First-principles data

Q: What does PET-OMat-S (machine-learned potential) give for MgCd3Hf4Bi4 in Amm2?
A: The atomic volume is 25.3 A^3/atom.